First-principles data

Q: What does r2SCAN with the gap of HSE06, with independent particles give for Fe7TaO12 (P1) (gap: HSE06)?
A: The absorber thickness for OD = 3 at λ = 193 nm is 83 nm, the film refractive index at 193 nm is 2.05 and the extinction coefficient κ of the film at a wavelength of 193 nm is 1.26.